First-principles data

Q: What does r2SCAN give for CuNi<sub>2</sub>GeO<sub>6</sub> (space group R3)?
A: The unit-cell volume (hexagonal axes, 30 atoms) is 281.0 Å³.

Task: estimate the r2SCAN result for TaTiSi<sub>2</sub> (space group Pmn2<sub>1</sub>).
Answer: unit-cell volume (Z = 2) 118.9 Å³

Q: What does r2SCAN give for Ni<sub>7</sub>Zn<sub>2</sub>Ga<sub>3</sub> (space group Fmmm)?
A: The unit-cell volume is 552.0 Å³ and the number of formula units Z is 4.

Q: What does r2SCAN+rVV10 give for NaAg<sub>2</sub>I<sub>3</sub> (space group Cc)?
A: The unit-cell volume is 892.1 Å³, the number of atoms in the cell is 24 and the volume per atom is 37.17 Å³.

Q: What does HSE06 give for Y4InGa3Al8 (space group I4/mmm)?
A: The unit-cell volume is 625.9 Å³, the number of formula units Z is 2 and the volume per atom is 19.56 Å³.

Q: What does PBE give for VCo2Ni13Ga4 (space group P4/mmm)?
A: The unit-cell volume (Z = 1) is 227.4 Å³.

Task: estimate the r2SCAN+U+rVV10 result for YCoTiI<sub>7</sub> (space group P-1).
Answer: unit-cell volume (Z = 2) 726.4 Å³

Q: What does vdW-DF-C09 give for NiO<sub>2</sub>F (space group C222<sub>1</sub>)?
A: The unit-cell volume is 147.5 Å³ and the number of atoms in the cell is 16.